Computed values

r2SCAN+U gives Rb3NpBr6 (space group P21/c) an energy above hull of 19 meV/atom and a density of 3.94 g/cm³.